First-principles data

- IrBaLi2Cl8 [P-1]: r²SCAN+rVV10 m_h* at 14° from [01−1] 5.0 mₑ, hole effective mass m_h* at 14° from the (100) normal 6.2 mₑ, m_h* at 12° from [011] 20 mₑ
- Sr6Bi2SbP [P21/c]: r²SCAN+rVV10 valence-band hole effective mass at an angle of 13° to c 0.89 mₑ, hole effective mass along the b axis 2.3 mₑ, hole effective mass m_h* at 13° from the (100) normal 4.3 mₑ
- C11H9NO4 [P-1]: r²SCAN+rVV10 hole effective mass m_h* at 6° from the (100) normal 1.1 mₑ, valence-band hole effective mass at an angle of 5° to c 2.0 mₑ, hole effective mass at 3° from the normal to the ac plane 16 mₑ
- RuZnCl6 [C2/m]: r²SCAN+rVV10 effective hole mass m_h parallel to [101] 0.87 mₑ
- YScO3 (yttrium scandate) [Pnma]: r²SCAN hole effective mass along the b axis 0.62 mₑ, hole effective mass along [001] 4.0 mₑ, effective hole mass parallel to a 4.5 mₑ
- MnNa2H9 [P-62m]: r²SCAN basal-plane hole effective mass 8.7 mₑ, hole effective mass along [001] 3.3 mₑ
- FeK2CsCl5 [I4/mcm]: r²SCAN+U+rVV10 basal-plane hole effective mass 50 mₑ
- C13H14OS [P-1]: r²SCAN+rVV10 hole effective mass at 16° from the normal to the ac plane 9.2 mₑ, m_h* at 4° from [10−1] 9.9 mₑ, m_h* at 8° from [111] 42 mₑ
- Na3Cr3TiSe8 [R-3m]: r²SCAN basal-plane hole effective mass 0.64 mₑ, hole effective mass along [001] 13 mₑ
- WRb2ClF6 [P1]: r²SCAN+U valence-band hole effective mass at an angle of 5° to a 26 mₑ
- MnAgH2Cl8 [C2/m]: r²SCAN+U+rVV10 hole effective mass along [001] 1.5 mₑ, hole effective mass along the b axis 9.5 mₑ, effective hole mass parallel to a 11 mₑ
- Hf2CoRhSb2 [Pm]: r²SCAN hole effective mass along the b axis 0.49 mₑ, valence-band hole effective mass at an angle of 4° to a 0.65 mₑ, hole effective mass m_h* at 4° from the (001) normal 4.0 mₑ